Computed values

DFT (PBEsol) gives tetragonal Mg4IrCu3 intermetallic (P4/mmm) a volume of the conventional unit cell (8 atoms) of 119.4 Å³.

PET-OMat-S (machine-learned potential) gives monoclinic lithium scandium niobium nitride (Li4ScNbN4) (P2/m) a unit cell volume (Z = 1) of 97.37 Å³ and a volume per atom of 9.737 Å³.

HSE06 hybrid DFT gives In4NP3 (R3m) a unit cell volume (hexagonal axes, 24 atoms) of 551.7 Å³.

r2SCAN meta-GGA gives rhombohedral titanium indium nitride (Ti2In2N) (R-3m) a cell volume V (hexagonal axes) of 247.2 Å³ and a number of formula units Z of 3.

HISS+SOC gives tetragonal CsRbMg2Bi2 intermetallic (P4mm) a volume of the conventional unit cell of 224.9 Å³ and a number of formula units Z of 1.

r2SCAN meta-GGA gives tetragonal calcium titanium zirconium oxide (Ca2TiZrO6) (P4/mmm) a unit cell volume of 127.0 Å³ and a number of atoms in the cell of 10.

optB86b-vdW gives trigonal ZnRe2O8 (zinc perrhenate) (P-3m1) a cell volume V (11 atoms) of 175.9 Å³ and a volume per atom of 15.99 Å³.

r2SCAN meta-GGA gives cubic strontium disilicide a volume of the unit cell (Z = 4) of 280.2 Å³.

r2SCAN+U+rVV10 predicts that trigonal Cr9Si2O15(CH3)2(BO3) (P3) has a unit cell volume (Z = 2) of 869.4 Å³.

r2SCAN meta-GGA gives monoclinic Y5Ni2 intermetallic (C2/c) a conventional cell volume of 719.0 Å³, a number of atoms in the cell of 28 and a volume per atom of 25.68 Å³.

PET-OMat-S (machine-learned potential) predicts that rhombohedral CrF3 (chromium(III) fluoride) (R-3c) has a cell volume V (hexagonal axes) of 307.5 Å³ and a number of atoms in the cell of 24.

GFN1-xTB (tight binding) gives In6NP2As3 (P3m1) a volume of the unit cell of 305.0 Å³ and a number of atoms in the cell of 12.

DFT (PBE) predicts that rhombohedral GaAlAsSb (R3m) has a conventional cell volume (hexagonal axes) of 322.9 Å³ and a number of atoms in the cell of 12.

r2SCAN+D4 gives Cr5Ge3 (I4/mcm) a volume of the conventional unit cell (32 atoms) of 477.4 Å³ and a volume per atom of 14.92 Å³.

r2SCAN meta-GGA gives hexagonal thallium niobium oxide (Tl3NbO4) (P63) a cell volume V of 392.0 Å³ and a number of atoms in the cell of 16.

r2SCAN meta-GGA predicts that tetragonal Zr2Pt2GaBi intermetallic (I-42d) has a unit cell volume of 512.4 Å³ and a number of formula units Z of 4.

r2SCAN meta-GGA gives rhombohedral tungsten cobalt nickel silicide (W2Co3NiSi6) (R3m) a volume of the unit cell (hexagonal axes) of 482.3 Å³ and a number of atoms in the cell of 36.

HSE06 hybrid DFT gives rhombohedral zinc cadmium oxide (Zn3CdO8) (R-3) a volume of the conventional unit cell (hexagonal axes) of 375.9 Å³ and a number of formula units Z of 3.

MACE-MPA-0 (machine-learned potential) gives orthorhombic SiTeO4 (Cmmm) a cell volume of 134.0 Å³ and a number of atoms in the cell of 12.

DFT (PBE) predicts that rock-salt hafnium carbide (Fm-3m) has a unit cell volume of 100.3 Å³ and a number of formula units Z of 4.

LAK predicts that cubic gallium antimonide has a unit-cell volume (Z = 4) of 245.7 Å³.

RPBE gives monoclinic barium tantalum selenide (Ba3Ta2Se9) (P21/c) (remark: it relaxed far from the starting structure) a unit cell volume of 1872 Å³ and a number of formula units Z of 4.

PBE0 gives K2GeF6 (Fm-3m) a volume of the conventional unit cell of 579.2 Å³ and a number of atoms in the cell of 36.

r2SCAN meta-GGA predicts that P-phase NaNbO3 (Pbcm) has a unit cell volume (40 atoms) of 474.4 Å³.

PET-OMat-S (machine-learned potential) predicts that monoclinic nickel fluoride (Ni2F5) (C2/c) has a cell volume V (28 atoms) of 319.7 Å³ and a volume per atom of 11.42 Å³.

r2SCAN+rVV10 predicts that orthorhombic GdNiZnGa3 intermetallic (Cmcm) has a volume of the conventional unit cell (24 atoms) of 396.0 Å³.

r2SCAN meta-GGA gives monoclinic scandium cobalt germanide (Sc15CoGe32) (Cm) a cell volume of 1750 Å³ and a number of formula units Z of 2.

CHGNet 0.3.0 (machine-learned potential) gives rhombohedral titanium bismuth iron oxide (TiBiFe2O6) (R3) a unit cell volume (hexagonal axes) of 364.2 Å³ and a number of formula units Z of 3.

vdW-DF2 predicts that tetragonal Rh5Ni intermetallic (P4/mmm) has a cell volume V (6 atoms) of 88.58 Å³.

DFT (PBEsol) gives orthorhombic Ba4Sr6NiPd intermetallic (Pmmm) a cell volume V of 561.1 Å³ and a number of formula units Z of 1.

vdW-DF3-opt1 predicts that cubic TiMo2Mn intermetallic (F-43m) has a volume of the conventional unit cell of 225.3 Å³ and a number of formula units Z of 4.

r2SCAN+U gives Sr4Nb3MoO12 (Im-3m) a unit cell volume (Z = 2) of 528.4 Å³.